{"compound": "Cd2SiGePAs3", "space_group": "P1, #1", "method": "PBEsol", "hole mass (harmonic mean over directions) [m_e]": 0.091, "shear modulus (Hill average) [GPa]": 32.35, "Young's modulus (Hill average) [GPa]": 83.61, "Poisson's ratio (Hill average)": 0.292, "longitudinal speed of sound in a polycrystal [km/s]": 4.637}
{"compound": "Na2PtS2", "space_group": "Immm", "system": "+0.8% uniaxial strain along [010]", "method": "r2SCAN", "hole mass (harmonic mean over directions) [m_e]": 1.141, "energy relative to the unstrained cell [meV/atom]": 0.268, "uniaxial stress, positive in tension [GPa]": 0.625}
{"compound": "ordered Ga0.2Al0.8Sb", "space_group": "I-4m2, #119", "method": "SCAN", "hole mass (harmonic mean over directions) [m_e]": 0.158}
{"compound": "H3GaNF3", "space_group": "Aem2, #39", "system": "(010)-plane biaxial strain: +2.25%, cell clamped out of plane", "method": "WC", "remark": "doubtful", "hole mass (harmonic mean over directions) [m_e]": 3.140}
{"compound": "CNH6F", "space_group": "R3m, #160", "method": "rev-vdW-DF2", "remark": "doubtful", "hole mass (harmonic mean over directions) [m_e]": 3.979}
{"compound": "Fr3CuAg2Sb2", "space_group": "C2/m, #12", "method": "N12", "hole mass (harmonic mean over directions) [m_e]": 0.646, "shear modulus (Hill average) [GPa]": 6.68, "Young's modulus (Hill average) [GPa]": 17.52, "Poisson's ratio (Hill average)": 0.311, "longitudinal speed of sound in a polycrystal [km/s]": 1.918, "transverse speed of sound in a polycrystal [km/s]": 1.005}
{"compound": "Cd2Sc3AlO8", "space_group": "R-3m, #166", "system": "in the unit cell of Zn2Sc3AlO8", "method": "PBEsol", "hole mass (harmonic mean over directions) [m_e]": 0.882}
{"compound": "Cu3AgNb4O12", "space_group": "P1", "system": "at 7.5 GPa", "method": "rMS-RPBEl", "hole mass (harmonic mean over directions) [m_e]": 2.370}
{"compound": "Fr2Rb2Cu3AgTe4", "space_group": "Cm, #8", "method": "r2SCAN", "hole mass (harmonic mean over directions) [m_e]": 0.210, "highest zone-centre vibration of the computed cell [cm⁻¹]": 176.6, "energy of mixing from FrRbAg2Te2 and FrRbCu2Te2 in the P-3m1 structure [meV/atom]": 10.36}
{"compound": "α-CdP2", "system": "-1% biaxial strain parallel to (100)", "method": "optB88-vdW", "hole mass (harmonic mean over directions) [m_e]": 0.520}
{"compound": "Cs3Tl2GaO6", "space_group": "C2/m", "system": "+1.5% biaxial strain in the (010) plane, other dimensions held", "method": "HLE16", "remark": "doubtful", "hole mass (harmonic mean over directions) [m_e]": 3.166}
{"compound": "Mg2SnGeO6", "space_group": "C2/m, #12", "system": "m/n superlattice, m = 1, n = 1", "method": "PBEsol", "remark": "doubtful", "hole mass (harmonic mean over directions) [m_e]": 1.956}